First-principles data

Calculations on Sn2GaAg in P4/mmm with HSE06 hybrid DFT yield a unit cell volume (4 atoms) of 90.58 Å³.
With r²SCAN+rVV10, we obtain for Ta2ZrO7 in C2/c a unit cell volume (40 atoms) of 486.0 Å³ and a volume per atom of 12.15 Å³.
Calculations on LuRhF6 in R-3 with r²SCAN0 yield a unit-cell volume (hexagonal axes) of 351.8 Å³, a number of atoms in the cell of 24 and a volume per atom of 14.66 Å³.
Calculations on Ca3Fe2Si3O12 in Ia-3d with DFT (PBE) yield a cell volume (Z = 8) of 1811 Å³ and a volume per atom of 11.32 Å³.